TaAu(101) surface (P4/mmm, No. 123), 11.8 Å thick film
functional: r2SCAN meta-GGA
surface energy: 1.86 J/m2

La2NiC(110) surface (Cmcm, No. 63), spin polarization neglected
functional: DFT-LDA
surface energy: 0.94 J/m2

V2FeGa(110) surface (Ama2, No. 40), 7.5 Å thick film
functional: PET-OMat-S (machine-learned potential)
surface energy: 2.21 J/m2

ScPtIn(20-21) surface (P-62m, No. 189)
functional: r2SCAN meta-GGA
surface energy: 1.32 J/m2

NiAgIn2(100) surface (Imm2, No. 44), 8.8 Å thick film
functional: DFT (PBEsol)
surface energy: 0.99 J/m2

HfZr4C4 (C2/m), (101) surface
functional: r2SCAN meta-GGA
surface energy: 1.93 J/m2

LiY18Cu5Si6S42 (R3), (10-11) surface
functional: r2SCAN meta-GGA
surface energy: 0.77 J/m2

Be2PoSe(110) surface (I-42d, No. 122)
functional: r2SCAN meta-GGA
surface energy: 0.40 J/m2